Calculated properties

Within r2SCAN + spin-orbit coupling, p-type conduction in AgC2O2 (P2_1/c, #14) is found to have a Seebeck coefficient α for a doping density of 1e+18/cm³ at 600 K of 757 μV/K, a Seebeck coefficient α for a doping density of 1e+19/cm³ at 600 K of 559 μV/K, a Seebeck coefficient α for a doping density of 1e+20/cm³ at 600 K of 361 μV/K and a Seebeck coefficient α for a doping density of 1e+21/cm³ at 600 K of 168 μV/K.

Conduction electrons in cubic perovskite barium zirconate was studied in HSE06 + spin-orbit coupling, where its Seebeck coefficient α for a doping density of 1e+18/cm³ at 600 K equals -626 μV/K, its Seebeck coefficient α for a doping density of 1e+19/cm³ at 600 K equals -429 μV/K, its Seebeck coefficient α for a doping density of 1e+20/cm³ at 600 K equals -240 μV/K and its Seebeck coefficient α for a doping density of 1e+21/cm³ at 600 K equals -91 μV/K.

Within r2SCAN + spin-orbit coupling, holes in Ba2Ag2TeSF2 (P4mm) is found to have a Seebeck coefficient α for a doping density of 1e+18/cm³ at 600 K of 595 μV/K, a Seebeck coefficient α for a doping density of 1e+19/cm³ at 600 K of 397 μV/K, a Seebeck coefficient α for a doping density of 1e+20/cm³ at 600 K of 207 μV/K and a Seebeck coefficient α for a doping density of 1e+21/cm³ at 600 K of 91 μV/K.

Conduction electrons in dicesium uranyl tetrachloride (C2/m, #12) was studied in r2SCAN + spin-orbit coupling (remark: The electrons are so heavy that they may hop rather than move in bands, which the calculation assumes), where its Seebeck coefficient α for a doping density of 1e+18/cm³ at 600 K equals -784 μV/K, its Seebeck coefficient α for a doping density of 1e+19/cm³ at 600 K equals -586 μV/K, its Seebeck coefficient α for a doping density of 1e+20/cm³ at 600 K equals -387 μV/K and its Seebeck coefficient α for a doping density of 1e+21/cm³ at 600 K equals -181 μV/K.

Within HSE06 + spin-orbit coupling, conduction electrons in platinum diselenide (R-3m, #166) is found to have a Seebeck coefficient α for a doping density of 1e+18/cm³ at 600 K of -366 μV/K, a Seebeck coefficient α for a doping density of 1e+19/cm³ at 600 K of -453 μV/K, a Seebeck coefficient α for a doping density of 1e+20/cm³ at 600 K of -273 μV/K and a Seebeck coefficient α for a doping density of 1e+21/cm³ at 600 K of -114 μV/K.

P-type conduction in Ba2MgMoO6 (barium magnesium molybdenum oxide) (Fm-3m, #225) was studied in HSE06 + spin-orbit coupling, where its Seebeck coefficient α for a doping density of 1e+18/cm³ at 600 K equals 824 μV/K, its Seebeck coefficient α for a doping density of 1e+19/cm³ at 600 K equals 625 μV/K, its Seebeck coefficient α for a doping density of 1e+20/cm³ at 600 K equals 427 μV/K and its Seebeck coefficient α for a doping density of 1e+21/cm³ at 600 K equals 231 μV/K.

P-type conduction in aluminum niobate (Pbcn, #60) was studied in HSE06 + spin-orbit coupling, where its Seebeck coefficient α for a doping density of 1e+18/cm³ at 600 K equals 738 μV/K, its Seebeck coefficient α for a doping density of 1e+19/cm³ at 600 K equals 540 μV/K, its Seebeck coefficient α for a doping density of 1e+20/cm³ at 600 K equals 344 μV/K and its Seebeck coefficient α for a doping density of 1e+21/cm³ at 600 K equals 165 μV/K.

Within HSE06 + spin-orbit coupling, holes in SrGaPO (P63mc) is found to have a Seebeck coefficient α for a doping density of 1e+18/cm³ at 600 K of 616 μV/K, a Seebeck coefficient α for a doping density of 1e+19/cm³ at 600 K of 420 μV/K, a Seebeck coefficient α for a doping density of 1e+20/cm³ at 600 K of 236 μV/K and a Seebeck coefficient α for a doping density of 1e+21/cm³ at 600 K of 79 μV/K.

Electrons in CuPN2 (I-42d) was studied in r2SCAN + spin-orbit coupling, where its Seebeck coefficient α for a doping density of 1e+18/cm³ at 600 K equals -476 μV/K, its Seebeck coefficient α for a doping density of 1e+19/cm³ at 600 K equals -281 μV/K and its Seebeck coefficient α for a doping density of 1e+20/cm³ at 600 K equals -119 μV/K.

Conduction electrons in AgRhF4 (silver rhodium fluoride) (P2_1/c, #14) was studied in r2SCAN + spin-orbit coupling (remark: The undoped crystal's own electrons and holes change the coefficient by 10 μV/K or more up to 10¹⁸ per cm³ at 600 K and up to 10¹⁹ at 900 K, and the second set's often at heavier doping and lower temperature too. Those values hang on the gap, and on giving electrons and holes the same relaxation time. r2SCAN usually makes a gap too narrow. HSE06 gives these bands a gap of 2.27 eV), where its Seebeck coefficient α for a doping density of 1e+18/cm³ at 600 K equals -704 μV/K, its Seebeck coefficient α for a doping density of 1e+19/cm³ at 600 K equals -566 μV/K, its Seebeck coefficient α for a doping density of 1e+20/cm³ at 600 K equals -369 μV/K and its Seebeck coefficient α for a doping density of 1e+21/cm³ at 600 K equals -176 μV/K.

Conduction electrons in CsDyS2 (cesium dysprosium sulfide) (P6_3/mmc, #194) was studied in hybrid DFT (HSE06), where its Seebeck coefficient α for a doping density of 1e+18/cm³ at 600 K equals -602 μV/K, its Seebeck coefficient α for a doping density of 1e+19/cm³ at 600 K equals -404 μV/K, its Seebeck coefficient α for a doping density of 1e+20/cm³ at 600 K equals -213 μV/K and its Seebeck coefficient α for a doping density of 1e+21/cm³ at 600 K equals -64 μV/K.

Within r2SCAN + spin-orbit coupling, conduction electrons in Ba3NF3 (P2_1/m, #11) is found to have a Seebeck coefficient α for a doping density of 1e+18/cm³ at 600 K of -586 μV/K, a Seebeck coefficient α for a doping density of 1e+19/cm³ at 600 K of -388 μV/K, a Seebeck coefficient α for a doping density of 1e+20/cm³ at 600 K of -195 μV/K and a Seebeck coefficient α for a doping density of 1e+21/cm³ at 600 K of -61 μV/K.

Within r2SCAN + spin-orbit coupling, conduction electrons in Li2La2Si3 (lithium lanthanum silicide) (Cmcm, #63) (remark: The undoped crystal's own electrons and holes change the coefficient by 10 μV/K or more up to 10²⁰ per cm³ at 300 K, up to 10²¹ at 600 K and up to 10²¹ at 900 K, and the second set's often at heavier doping and lower temperature too. Those values hang on the overlap, and on giving electrons and holes the same relaxation time. r2SCAN can close a real gap. HSE06 gives these bands no gap) is found to have a Seebeck coefficient α for a doping density of 1e+18/cm³ at 600 K of -13 μV/K, a Seebeck coefficient α for a doping density of 1e+19/cm³ at 600 K of -14 μV/K, a Seebeck coefficient α for a doping density of 1e+20/cm³ at 600 K of -20 μV/K and a Seebeck coefficient α for a doping density of 1e+21/cm³ at 600 K of -40 μV/K.

Conduction electrons in hexagonal tungsten(VI) oxide (P6/mmm, #191) was studied in r2SCAN + spin-orbit coupling (remark: The undoped crystal's own electrons and holes change the coefficient by 10 μV/K or more up to 10¹⁸ per cm³ at 900 K, and the second set's often at heavier doping and lower temperature too. Those values hang on the gap, and on giving electrons and holes the same relaxation time. r2SCAN usually makes a gap too narrow. HSE06 gives these bands a gap of 1.68 eV), where its Seebeck coefficient α for a doping density of 1e+18/cm³ at 600 K equals -599 μV/K, its Seebeck coefficient α for a doping density of 1e+19/cm³ at 600 K equals -403 μV/K, its Seebeck coefficient α for a doping density of 1e+20/cm³ at 600 K equals -214 μV/K and its Seebeck coefficient α for a doping density of 1e+21/cm³ at 600 K equals -50 μV/K.

Within HSE06 + spin-orbit coupling, p-type conduction in Bi4GeS7 (Cm, #8) is found to have a Seebeck coefficient α for a doping density of 1e+18/cm³ at 600 K of 447 μV/K, a Seebeck coefficient α for a doping density of 1e+19/cm³ at 600 K of 464 μV/K, a Seebeck coefficient α for a doping density of 1e+20/cm³ at 600 K of 272 μV/K and a Seebeck coefficient α for a doping density of 1e+21/cm³ at 600 K of 91 μV/K.

P-type conduction in RbGaH2AsO4F3 (C2/c, #15) was studied in r2SCAN + spin-orbit coupling (remark: The holes are so heavy that they may hop rather than move in bands, which the calculation assumes), where its Seebeck coefficient α for a doping density of 1e+18/cm³ at 600 K equals 830 μV/K, its Seebeck coefficient α for a doping density of 1e+19/cm³ at 600 K equals 632 μV/K, its Seebeck coefficient α for a doping density of 1e+20/cm³ at 600 K equals 433 μV/K and its Seebeck coefficient α for a doping density of 1e+21/cm³ at 600 K equals 234 μV/K.

Within r2SCAN + spin-orbit coupling, electrons in Cu2ZnSiSe4 (I-42m) (remark: The undoped crystal's own electrons and holes change the coefficient by 10 μV/K or more up to 10¹⁸ per cm³ at 900 K, and the second set's often at heavier doping and lower temperature too. Those values hang on the gap, and on giving electrons and holes the same relaxation time. r2SCAN usually makes a gap too narrow. HSE06 gives these bands a gap of 1.50 eV) is found to have a Seebeck coefficient α for a doping density of 1e+18/cm³ at 600 K of -332 μV/K, a Seebeck coefficient α for a doping density of 1e+19/cm³ at 600 K of -158 μV/K and a Seebeck coefficient α for a doping density of 1e+20/cm³ at 600 K of -90 μV/K.

P-type conduction in phenakite-type lithium molybdate was studied in HSE06 + spin-orbit coupling (remark: The holes are so heavy that they may hop rather than move in bands, which the calculation assumes), where its Seebeck coefficient α for a doping density of 1e+18/cm³ at 600 K equals 797 μV/K, its Seebeck coefficient α for a doping density of 1e+19/cm³ at 600 K equals 598 μV/K, its Seebeck coefficient α for a doping density of 1e+20/cm³ at 600 K equals 400 μV/K and its Seebeck coefficient α for a doping density of 1e+21/cm³ at 600 K equals 199 μV/K.

Within r2SCAN + spin-orbit coupling, conduction electrons in CBTS (C2, #5) is found to have a Seebeck coefficient α for a doping density of 1e+18/cm³ at 600 K of -452 μV/K, a Seebeck coefficient α for a doping density of 1e+19/cm³ at 600 K of -259 μV/K, a Seebeck coefficient α for a doping density of 1e+20/cm³ at 600 K of -100 μV/K and a Seebeck coefficient α for a doping density of 1e+21/cm³ at 600 K of -42 μV/K.

Conduction electrons in Y3Ag3TeS8 (R-3m, #166) was studied in HSE06 + spin-orbit coupling, where its Seebeck coefficient α for a doping density of 1e+18/cm³ at 600 K equals -605 μV/K, its Seebeck coefficient α for a doping density of 1e+19/cm³ at 600 K equals -407 μV/K, its Seebeck coefficient α for a doping density of 1e+20/cm³ at 600 K equals -216 μV/K and its Seebeck coefficient α for a doping density of 1e+21/cm³ at 600 K equals -56 μV/K.

Holes in Sc2GeO5 (C2/c) was studied in r2SCAN + spin-orbit coupling, where its Seebeck coefficient α for a doping density of 1e+18/cm³ at 600 K equals 709 μV/K, its Seebeck coefficient α for a doping density of 1e+19/cm³ at 600 K equals 511 μV/K and its Seebeck coefficient α for a doping density of 1e+20/cm³ at 600 K equals 312 μV/K.

Within r2SCAN + spin-orbit coupling, p-type conduction in Mo3Te2S4 (P3m1, #156) (remark: The undoped crystal's own electrons and holes change the coefficient by 10 μV/K or more up to 10²⁰ per cm³ at 300 K, up to 10²¹ at 600 K and up to 10²¹ at 900 K, and the second set's often at heavier doping and lower temperature too. Those values, of which some even have their sign reversed, hang on the overlap, and on giving electrons and holes the same relaxation time. r2SCAN can close a real gap. HSE06 gives these bands no gap) is found to have a Seebeck coefficient α for a doping density of 1e+18/cm³ at 600 K of 0 μV/K, a Seebeck coefficient α for a doping density of 1e+19/cm³ at 600 K of 1 μV/K, a Seebeck coefficient α for a doping density of 1e+20/cm³ at 600 K of 12 μV/K and a Seebeck coefficient α for a doping density of 1e+21/cm³ at 600 K of 37 μV/K.

Within HSE06 + spin-orbit coupling, conduction electrons in β-antimony(III) oxide is found to have a Seebeck coefficient α for a doping density of 1e+18/cm³ at 600 K of -553 μV/K, a Seebeck coefficient α for a doping density of 1e+19/cm³ at 600 K of -357 μV/K, a Seebeck coefficient α for a doping density of 1e+20/cm³ at 600 K of -181 μV/K and a Seebeck coefficient α for a doping density of 1e+21/cm³ at 600 K of -61 μV/K.

Conduction electrons in RbSb2 (rubidium antimonide) (C2/m, #12) was studied in r2SCAN + spin-orbit coupling (remark: The undoped crystal's own electrons and holes change the coefficient by 10 μV/K or more up to 10¹⁸ per cm³ at 600 K and up to 10¹⁹ at 900 K, and the second set's often at heavier doping and lower temperature too. Those values hang on the gap, and on giving electrons and holes the same relaxation time. r2SCAN usually makes a gap too narrow. HSE06 gives these bands a gap of 0.83 eV), where its Seebeck coefficient α for a doping density of 1e+18/cm³ at 600 K equals -590 μV/K, its Seebeck coefficient α for a doping density of 1e+19/cm³ at 600 K equals -419 μV/K, its Seebeck coefficient α for a doping density of 1e+20/cm³ at 600 K equals -238 μV/K and its Seebeck coefficient α for a doping density of 1e+21/cm³ at 600 K equals -100 μV/K.